Computed values

crystal, symmetry, functional, unit-cell volume [Å³], number of atoms in the cell, volume per atom [Å³]
Sc2CuSe, Cmcm, r²SCAN, 305.6, 16, 19.10